Co-In-Sn compound CoInSn3 (#12) | r²SCAN | Drude plasma frequency: 3.84 eV | Fermi velocity v_F (rms): 5.47 ×10⁵ m/s | resistivity–mean free path product (ρλ): 19.6 ×10⁻¹⁶ Ω m² | minimum plasma frequency: 3.71 eV | ω_p,max: 3.92 eV | resistivity × MFP along the best axis: 18.7 ×10⁻¹⁶ Ω m²
La-Zn-Ga compound La3Zn3Ga8 (#12) | r²SCAN | unscreened Drude plasma frequency ħω_p: 4.07 eV | minimum Drude plasma frequency over polarization directions: 3.24 eV | lowest plasmon frequency: 13.42 eV | localized surface plasmon resonance quality factor −ε_1/ε_2 at 633 nm: 0.15 | solar absorptivity of the opaque material: 35 % | VLT (10 nm film): 16 %